Computed values

In experiments on Ga2S3 (Cc), the formation enthalpy is -122.8 kcal/mol (298 K). monoclinic gallium(III) sulfide was studied in r2SCAN+rVV10, where its formation energy from the elements equals -0.82 eV/atom.
tetragonal BaIrZn₂Sn [No. 123] was studied in r²SCAN, where its minimum Ir–Zn interatomic distance equals 2.47 Å, its minimum Ir–Sn interatomic distance equals 2.53 Å and its minimum Ba–Sn interatomic distance equals 3.49 Å.